Calculated properties

Compound; Space group; System; Functional; Remark; E_form (E_F at midgap) [eV]
tetragonal Ag₂BeSnSe₄; I4̄; Al_Sn center, Δμ at the growth limit of lowest defect ΔH_f; r²SCAN+rVV10 with HSE06 band edges; -; 0.18
MgO; Fm-3m; interstitial Pd, in the growth that favours it most; r²SCAN with HSE06 band edges; -; 9.73
monoclinic AgCuGa₂Te₂Se₂; C2; V_Se center, Δμ at the growth limit of lowest defect ΔH_f; r²SCAN+rVV10 with HSE06 band edges; -; 1.48
triclinic C₄H₈Li₂O₈; P1̄; V_C center, Wyckoff 2i, x = 0.38, y = 0.84, z = 0.17, at equilibrium with the decomposition phases; r²SCAN+rVV10 with HSE06 band edges; further charges may be stable; 0.42
SrMg3TiN4; I41/a; Li on Mg's site, site 16f at 0.02 0.41 0.56, in the growth that favours it most; r²SCAN with HSE06 band edges; further charges may be stable; 0.55
tetragonal Ba₂InO₃F; P4/nmm; In_Ba center, 2c position, (x, y, z) = (0.25, 0.25, 0.38), growth chemical potentials minimizing the defect's E_form; r²SCAN with HSE06 band edges; further charges may be stable; 0.80
monoclinic LaBi₃Te₆; P2₁/m; Teᵢ center, Δμ at the growth limit of lowest defect ΔH_f; r²SCAN+rVV10 with HSE06 band edges; -; 1.48
orthorhombic KCuS; Pnma; Hᵢ center, Δμ at the growth limit of lowest defect ΔH_f; r²SCAN+rVV10 with HSE06 band edges; -; 1.53
orthorhombic ScNbO₄; Pnc2; Tb_Sc center, Δμ at the growth limit of lowest defect ΔH_f; r²SCAN with HSE06 band edges; further charges may be stable; 0.80
BiS2; C2/m; interstitial H, in the growth that favours it most; r²SCAN+rVV10 with HSE06 band edges; -; 1.22
orthorhombic Ag₂BiO₃; Pnn2; F_O center, Wyckoff position 4c at (0.11, 0.71, 0.51), chemical potentials set by the host's decomposition phases; r²SCAN with HSE06 band edges; further charges may be stable; 0.61
cubic ordered In₀.₁₂₅Ga₀.₈₇₅As; F4̄3m; V_As center, 16e (0.13, 0.13, 0.13), under optimal growth conditions for forming this defect; r²SCAN with HSE06 band edges; further charges may be stable; 1.90
orthorhombic K₂LiAlP₂; Ibam; Li_Al center, Δμ at the growth limit of lowest defect ΔH_f; r²SCAN with HSE06 band edges; further charges may be stable; 0.28
rhombohedral BiSbTe₃; R3m; V_Bi center, Δμ at the growth limit of lowest defect ΔH_f; r²SCAN+rVV10 with HSE06 band edges; further charges may be stable; 0.25
tetradymite-type Sb2Te2Se; R-3m; Sb vacancy, in the growth that favours it most; r²SCAN+rVV10 with HSE06 band edges; -; -0.02
triclinic Hf₂ON₂; P1; C_O center, Wyckoff 1a (0.22, 0.74, 0.21), at the chemical potential limit that most favors the defect; r²SCAN with HSE06 band edges; further charges may be stable; 3.47